Compound; Space group; Theory; Result
AlRh5Hf2; Pbam; DFT (r2SCAN); "reflectivity at 450 nm 52 %; reflectivity at 550 nm 52 %; reflectivity at 633 nm 51 %; reflectivity at 650 nm 50 %"
OsK2F6; P-3m1; DFT (r2SCAN); net spin moment 0.00 Bohr magnetons per atom